Calculated properties

Task: estimate the r2SCAN+rVV10 result for ordered Sb2Se1.5S1.5 in P21/m, No. 11.
Answer: net moment 0.00 μB per atom

Task: estimate the r2SCAN result for inverse spinel CuGa2O4 in Imma.
Answer: net moment 0.00 μB per atom

Task: estimate the r2SCAN result for Pt4Fe5 in I4/mmm, No. 139.
Answer: net moment 1.88 μB per atom

Task: estimate the r2SCAN result for Ni8Rh in I4/mmm.
Answer: net moment 0.80 μB per atom